Simulation summary

In the lab, VC (Fm-3m) shows a Sommerfeld coefficient of 3.14 mJ/(mol K²) (nearly stoichiometric, composition closest to 1:1). PBEsol+DMFT gives rock-salt vanadium monocarbide (VC) (Fm3̄m, #225) an electronic specific heat coefficient Cel/T of 3.006 mJ/(mol K²).